{"formula": "La2PdZn3", "sg": "Fmmm, no. 69", "xc": "DFT (r2SCAN)", "interband ε2 at 3 eV": 7.9, "interband ε2 at 5 eV": 5.9}
{"formula": "Ag2SbSeS2", "sg": "Cmc21, no. 36", "xc": "r²SCAN+rVV10", "interband ε2 at 0.5 eV": 6.6, "interband ε2 at 0.75 eV": 4.9, "interband ε2 at 1 eV": 4.1, "interband ε2 at 1.25 eV": 5.0, "interband ε2 at 1.5 eV": 2.7, "interband ε2 at 2 eV": 2.6}
{"formula": "CaPt2Ga", "sg": "R-3m, no. 166", "xc": "DFT (r2SCAN)", "interband ε2 at 3 eV": 9.2, "interband ε2 at 5 eV": 5.9}
{"formula": "Zr5C4N", "sg": "R-3m, no. 166", "xc": "DFT (r2SCAN)", "interband ε2 at 3 eV": 10, "interband ε2 at 5 eV": 10}
{"formula": "K3Nb8O21", "sg": "P63/mcm, no. 193", "xc": "DFT (r2SCAN)", "interband ε2 at 3 eV": 0.00, "interband ε2 at 5 eV": 7.5}
{"formula": "BaAg2As2", "sg": "I4/mmm", "xc": "DFT (r2SCAN)", "interband ε2 at 3 eV": 11, "interband ε2 at 5 eV": 8.6}
{"formula": "Ba6PtAu5", "sg": "Cmmm, no. 65", "xc": "DFT (r2SCAN)", "interband ε2 at 0.5 eV": 7.2, "interband ε2 at 0.75 eV": 2.2, "interband ε2 at 1 eV": 4.0, "interband ε2 at 1.25 eV": 4.8, "interband ε2 at 1.5 eV": 5.4, "interband ε2 at 2 eV": 5.6}
{"formula": "VMnAlC", "sg": "P-3m1, no. 164", "xc": "DFT (r2SCAN)", "interband ε2 at 3 eV": 16, "interband ε2 at 5 eV": 14}
{"formula": "SrAuSn", "sg": "C2/m", "xc": "DFT (r2SCAN)", "interband ε2 at 3 eV": 12, "interband ε2 at 5 eV": 5.1}
{"formula": "TiNb12In3", "sg": "Pmmm, no. 47", "xc": "DFT (r2SCAN)", "interband ε2 at 0.5 eV": 132, "interband ε2 at 0.75 eV": 66, "interband ε2 at 1 eV": 47, "interband ε2 at 1.25 eV": 42, "interband ε2 at 1.5 eV": 34, "interband ε2 at 2 eV": 25}
{"formula": "La3ThPa2N6", "sg": "C2/m", "xc": "DFT (r2SCAN)", "interband ε2 at 0.5 eV": 66, "interband ε2 at 0.75 eV": 36, "interband ε2 at 1 eV": 19, "interband ε2 at 1.25 eV": 13, "interband ε2 at 1.5 eV": 9.7, "interband ε2 at 2 eV": 6.3}
{"formula": "IrCuZn4", "sg": "Cmcm, no. 63", "xc": "DFT (r2SCAN)", "interband ε2 at 0.5 eV": 32, "interband ε2 at 0.75 eV": 36, "interband ε2 at 1 eV": 32, "interband ε2 at 1.25 eV": 25, "interband ε2 at 1.5 eV": 24, "interband ε2 at 2 eV": 22}
{"formula": "NiTi6N4", "sg": "Cmcm, no. 63", "xc": "DFT (r2SCAN)", "interband ε2 at 0.5 eV": 93, "interband ε2 at 0.75 eV": 47, "interband ε2 at 1 eV": 35, "interband ε2 at 1.25 eV": 30, "interband ε2 at 1.5 eV": 26, "interband ε2 at 2 eV": 15}
{"formula": "SrScGa4", "sg": "P6/mmm, no. 191", "xc": "DFT (r2SCAN)", "interband ε2 at 0.5 eV": 17, "interband ε2 at 0.75 eV": 31, "interband ε2 at 1 eV": 22, "interband ε2 at 1.25 eV": 15, "interband ε2 at 1.5 eV": 20, "interband ε2 at 2 eV": 18}
{"formula": "LaRuIrB2", "sg": "I-4m2", "xc": "DFT (r2SCAN)", "interband ε2 at 3 eV": 12, "interband ε2 at 5 eV": 8.9}
{"formula": "TiPd4Cu", "sg": "C2/m, no. 12", "xc": "DFT (r2SCAN)", "interband ε2 at 3 eV": 20, "interband ε2 at 5 eV": 5.8}
{"formula": "Mg4Ir2SnGe", "sg": "P-6m2", "xc": "DFT (r2SCAN)", "interband ε2 at 3 eV": 7.8, "interband ε2 at 5 eV": 8.8}
{"formula": "FePdPt2", "sg": "R3m, no. 160", "xc": "DFT (r2SCAN)", "interband ε2 at 0.5 eV": 67, "interband ε2 at 0.75 eV": 63, "interband ε2 at 1 eV": 45, "interband ε2 at 1.25 eV": 40, "interband ε2 at 1.5 eV": 32, "interband ε2 at 2 eV": 21}
{"formula": "La4AgGa3", "sg": "P4/mmm, no. 123", "xc": "DFT (r2SCAN)", "interband ε2 at 0.5 eV": 33, "interband ε2 at 0.75 eV": 41, "interband ε2 at 1 eV": 52, "interband ε2 at 1.25 eV": 44, "interband ε2 at 1.5 eV": 29, "interband ε2 at 2 eV": 21}
{"formula": "Mg3InTe4", "sg": "I-42m, no. 121", "xc": "r²SCAN+rVV10", "interband ε2 at 3 eV": 4.8, "interband ε2 at 5 eV": 15}
{"formula": "Nb6MnAl2", "sg": "P-62m, no. 189", "xc": "DFT (r2SCAN)", "interband ε2 at 0.5 eV": 70, "interband ε2 at 0.75 eV": 49, "interband ε2 at 1 eV": 40, "interband ε2 at 1.25 eV": 36, "interband ε2 at 1.5 eV": 33, "interband ε2 at 2 eV": 25}
{"formula": "Pd5CuIn2", "sg": "Pbam, no. 55", "xc": "DFT (r2SCAN)", "interband ε2 at 3 eV": 9.9, "interband ε2 at 5 eV": 5.3}
{"formula": "Sr2CaPd4Bi3", "sg": "P-4m2, no. 115", "xc": "r²SCAN+rVV10", "interband ε2 at 3 eV": 11, "interband ε2 at 5 eV": 6.1}
{"formula": "In3Te2Se", "sg": "I4/mmm", "xc": "r²SCAN+rVV10", "interband ε2 at 3 eV": 19, "interband ε2 at 5 eV": 7.2}
{"formula": "ZrTi2Ir2In3", "sg": "Amm2, no. 38", "xc": "DFT (r2SCAN)", "interband ε2 at 0.5 eV": 43, "interband ε2 at 0.75 eV": 66, "interband ε2 at 1 eV": 53, "interband ε2 at 1.25 eV": 41, "interband ε2 at 1.5 eV": 42, "interband ε2 at 2 eV": 25}
{"formula": "Y4Sn2N", "sg": "I4/mmm", "xc": "DFT (r2SCAN)", "interband ε2 at 0.5 eV": 33, "interband ε2 at 0.75 eV": 17, "interband ε2 at 1 eV": 14, "interband ε2 at 1.25 eV": 12, "interband ε2 at 1.5 eV": 12, "interband ε2 at 2 eV": 17}
{"formula": "Ca3Ir3Zn", "sg": "Cmcm, no. 63", "xc": "DFT (r2SCAN)", "interband ε2 at 0.5 eV": 48, "interband ε2 at 0.75 eV": 26, "interband ε2 at 1 eV": 19, "interband ε2 at 1.25 eV": 18, "interband ε2 at 1.5 eV": 17, "interband ε2 at 2 eV": 17}
{"formula": "Pd9In2Te", "sg": "P4/mmm, no. 123", "xc": "DFT (r2SCAN)", "interband ε2 at 3 eV": 11, "interband ε2 at 5 eV": 5.3}
{"formula": "MnRh2As", "sg": "Immm, no. 71", "xc": "DFT (r2SCAN)", "interband ε2 at 0.5 eV": 24, "interband ε2 at 0.75 eV": 27, "interband ε2 at 1 eV": 29, "interband ε2 at 1.25 eV": 22, "interband ε2 at 1.5 eV": 20, "interband ε2 at 2 eV": 20}
{"formula": "IrPd3Al4", "sg": "R3, no. 146", "xc": "DFT (r2SCAN)", "interband ε2 at 0.5 eV": 56, "interband ε2 at 0.75 eV": 26, "interband ε2 at 1 eV": 14, "interband ε2 at 1.25 eV": 17, "interband ε2 at 1.5 eV": 21, "interband ε2 at 2 eV": 19}
{"formula": "Cu8In3Sn", "sg": "R3m", "xc": "DFT (r2SCAN)", "interband ε2 at 3 eV": 9.4, "interband ε2 at 5 eV": 7.0}
{"formula": "ordered Ta1.5Nb0.5Co", "sg": "Fmm2, no. 42", "xc": "DFT (r2SCAN)", "interband ε2 at 3 eV": 22, "interband ε2 at 5 eV": 13}